formula, space group, functional, ΔE_f [eV per atom]
monoclinic AgTeCl6, "C2/m, #12", r2SCAN+rVV10, -0.66
rhombohedral K4IO6, "R-3c, #167", DFT-r2SCAN, -1.23
cubic ZnPuF6, "Fm-3m, #225", DFT-r2SCAN, -3.32
trigonal BaCu2GeS4, "P3121, #152", HSEsol, -1.00